Calculated properties

We ran GGA-PBEsol on Pb2PdO3 [Immm] and found that its volume of the unit cell is 183.5 Å³, its number of formula units Z is 2 and its volume per atom is 15.29 Å³.

We ran MACE-MPA-0 (machine-learned potential) on TaNbW2Mo2 [Amm2] and found that its conventional cell volume is 199.3 Å³ and its number of formula units Z is 2.

When ScInN2 [P4/nmm] is calculated with MACE-MPA-0+D3(BJ) (machine-learned potential), the conventional cell volume (8 atoms) is 95.66 Å³.

When Hf2TiPd4As4 [Pm] is calculated with r²SCAN, the cell volume V (Z = 1) is 192.1 Å³.

When CaZnCdGaAl [C2] is calculated with PET-OMat-S (machine-learned potential), the unit cell volume (10 atoms) is 213.1 Å³.

When Ba3Ga2O6 [I4/mmm] is calculated with HSE, the unit cell volume (22 atoms) is 338.1 Å³.

We ran r2SCAN+U on ScVO3 [Ibca] and found that its unit cell volume is 890.4 Å³ and its number of atoms in the cell is 80.

We ran PBE+D3(BJ) on CdI2-type hafnium(IV) selenide and found that its volume of the conventional unit cell is 72.92 Å³ and its number of atoms in the cell is 3.

When TaMo2 [I4/mmm] is calculated with EAM (force field), the conventional cell volume (Z = 2) is 97.77 Å³.

We ran r²SCAN on YNi9Si3 [C2/m] and found that its cell volume V is 306.0 Å³, its number of formula units Z is 2 and its volume per atom is 11.77 Å³.

We ran GGA-PBE on SrNi2Ge2 [I4/mmm] and found that its unit-cell volume is 183.2 Å³ and its number of formula units Z is 2.

We ran DFT-LDA on indium monoantimonide-I and found that its unit cell volume is 270.4 Å³ and its number of atoms in the cell is 8.

When NaLi2LaBi2 [P-3m1] is calculated with GGA-PBEsol, the unit cell volume is 150.9 Å³ and the number of atoms in the cell is 6.

We ran PET-OMat-S (machine-learned potential) on Zn3SbI3 [Pm] and found that its volume of the conventional unit cell is 251.4 Å³, its number of atoms in the cell is 7 and its volume per atom is 35.92 Å³.

We ran vdW-DF-cx on 1T-titanium(IV) selenide [P-3m1] and found that its cell volume is 62.70 Å³ and its number of formula units Z is 1.

When Hg2Cd4SeTe5 [P3m1] is calculated with r²SCAN, the cell volume V is 410.9 Å³, the number of atoms in the cell is 12 and the volume per atom is 34.24 Å³.

When MgZnO2 [P4/mmm] is calculated with r²SCAN, the conventional cell volume is 38.09 Å³, the number of formula units Z is 1 and the volume per atom is 9.523 Å³.

We ran HSE on ZrCu4Cd [F-43m] and found that its unit-cell volume is 351.0 Å³ and its number of formula units Z is 4.

When Ta2Co3Ag2 [R3m] is calculated with r²SCAN, the cell volume V (hexagonal axes) is 319.1 Å³, the number of atoms in the cell is 21 and the volume per atom is 15.19 Å³.

When rhombohedral arsenic is calculated with SCAN, the unit cell volume (hexagonal axes, 6 atoms) is 130.1 Å³.

We ran GGA-PBE on TaNb6C7 [R-3m] and found that its unit cell volume (hexagonal axes) is 473.2 Å³, its number of atoms in the cell is 42 and its volume per atom is 11.27 Å³.

We ran WC on marcasite-type RuAs2 [Pnnm] and found that its cell volume is 101.8 Å³ and its number of formula units Z is 2.

When chalcopyrite zinc germanium diphosphide [I-42d] is calculated with revPBE+D3(BJ), the cell volume V (Z = 4) is 310.9 Å³.

We ran vdW-DF-cx on strontium dioxide (SrO2) [I4/mmm] and found that its unit cell volume is 82.62 Å³, its number of formula units Z is 2 and its volume per atom is 13.77 Å³.